Simulation summary

According to PBE0, samarium zirconium fluoride (SmZrF$_7$) [P2$_1$] has a unit cell volume of 294.8 Å³ and a number of formula units Z of 2.